With r²SCAN+rVV10, we obtain for C7H2Ag2O6 [C2/c] an energy above the convex hull of 276 meV/atom, a cohesive energy of 5.35 eV/atom and a theoretical density of 3.71 g/cm³. Calculations on HS2IO8 [P21/c, no. 14] with r²SCAN+rVV10 yield an energy above the convex hull of 0.0 meV/atom, a cohesive energy of 3.77 eV/atom, a theoretical density of 3.26 g/cm³ and a heat of formation with spin-orbit effects included of -1.047 eV/atom. Calculations on Tl2MnGeBr6 [R-3, no. 148] with r²SCAN+U+rVV10 yield an energy above the convex hull of 48 meV/atom, a theoretical density of 5.59 g/cm³ and a heat of formation with spin-orbit effects included of -0.867 eV/atom. Calculations on Cs2KSb2Cl9 [P-3m1, no. 164] with r²SCAN+rVV10 yield an energy above the convex hull of 22 meV/atom, a cohesive energy of 3.09 eV/atom, a theoretical density of 3.27 g/cm³ and a heat of formation with spin-orbit effects included of -1.665 eV/atom. With r2SCAN, we obtain for CsNaSiF6 [P312, no. 149] an energy above the convex hull of 29 meV/atom, a cohesive energy of 4.66 eV/atom and a theoretical density of 3.06 g/cm³. Calculations on Rb4U3PuO12 [I4/mmm] with r²SCAN+U yield an energy above the convex hull of 35 meV/atom and a theoretical density of 7.59 g/cm³. With r²SCAN+U+rVV10, we obtain for RbNa2MnBr6 [P1, no. 1] an energy above the convex hull of 99 meV/atom and a theoretical density of 3.59 g/cm³. Calculations on NiCO4 [P21, no. 4] with r²SCAN+U yield an energy above the convex hull of 106 meV/atom and a theoretical density of 3.56 g/cm³. With r²SCAN+rVV10, we obtain for Pu2Cl5 [C2/c, no. 15] an energy above the convex hull of 0.0 meV/atom, a cohesive energy of 4.50 eV/atom, a theoretical density of 6.26 g/cm³ and a heat of formation with spin-orbit effects included of -2.440 eV/atom. With r²SCAN+rVV10, we obtain for In2Se3 (indium(III) selenide) [C2/m, no. 12] an energy above the convex hull of 22 meV/atom, a cohesive energy of 3.33 eV/atom and a theoretical density of 5.95 g/cm³. Experiment gives In2Se3 (phase not stated) a cohesive energy of 3.05 eV per atom (heats of formation) and a density of 5.67 g/cm³ (300 K). With r²SCAN+rVV10, we obtain for ordered AgI0.8Cl0.2 [R3m, no. 160] an energy above the convex hull of 45 meV/atom, a cohesive energy of 2.60 eV/atom, a theoretical density of 5.49 g/cm³ and a heat of formation with spin-orbit effects included of -0.291 eV/atom. Calculations on Ba2FeF6 [Cmce] with r²SCAN+U yield an energy above the convex hull of 49 meV/atom and a theoretical density of 4.55 g/cm³. With r²SCAN+rVV10, we obtain for Mg2Al2S5 [P-3m1, no. 164] an energy above the convex hull of 29 meV/atom, a cohesive energy of 4.39 eV/atom and a theoretical density of 2.44 g/cm³. With r²SCAN+rVV10, we obtain for Cs3Nd2HoTe6 [C2/m, no. 12] (remark: 4f levels left out) an energy above the convex hull of 3 meV/atom, a theoretical density of 5.57 g/cm³ and a heat of formation with spin-orbit effects included of -1.659 eV/atom. With r²SCAN+rVV10, we obtain for Rb2CaThSe4 [P2/m, no. 10] an energy above the convex hull of 3 meV/atom, a cohesive energy of 4.58 eV/atom, a theoretical density of 4.92 g/cm³ and a heat of formation with spin-orbit effects included of -1.952 eV/atom. With r2SCAN, we obtain for Ga4NbO8 [C2/m, no. 12] an energy above the convex hull of 32 meV/atom, a cohesive energy of 5.34 eV/atom and a theoretical density of 5.56 g/cm³. Calculations on KPmO2 [R-3m, no. 166] with r2SCAN (remark: 4f levels left out) yield an energy above the convex hull of 0.0 meV/atom and a theoretical density of 5.16 g/cm³. With r²SCAN+U, we obtain for MnPO4 (manganese(III) phosphate) [C2/c, no. 15] an energy above the convex hull of 37 meV/atom and a theoretical density of 3.58 g/cm³. Experimentally, MnPO4 (purpurite, Pnma) has a density of 3.4 g/cm³. Calculations on C2H5ClCuO4 [P21/c] with r²SCAN+rVV10 yield an energy above the convex hull of 98 meV/atom, a cohesive energy of 4.23 eV/atom and a theoretical density of 2.46 g/cm³. Calculations on 33R-silicon carbide [R3m, no. 160] with r2SCAN yield an energy above the convex hull of 0.0 meV/atom, a cohesive energy of 6.44 eV/atom and a theoretical density of 3.22 g/cm³. Experimentally, SiC (2H, P63mc) has a density of 3.214 g/cm³ (293 K). Experimentally, SiC (phase not stated) has a cohesive energy of 1230 kJ/mol. Calculations on RbLaZnS3 [Cmcm, no. 63] with r²SCAN+rVV10 yield an energy above the convex hull of 29 meV/atom, a cohesive energy of 4.42 eV/atom and a theoretical density of 3.88 g/cm³. Calculations on C2H6KN4O4P [Fdd2, no. 43] with r²SCAN+rVV10 yield an energy above the convex hull of 30 meV/atom, a cohesive energy of 4.58 eV/atom and a theoretical density of 2.08 g/cm³. Calculations on Li5InSe4 [Pmmn, no. 59] with r2SCAN yield an energy above the convex hull of 29 meV/atom, a cohesive energy of 3.29 eV/atom and a theoretical density of 3.48 g/cm³. With r2SCAN, we obtain for YBO3 [R-3c] an energy above the convex hull of 32 meV/atom, a cohesive energy of 7.11 eV/atom and a theoretical density of 4.13 g/cm³.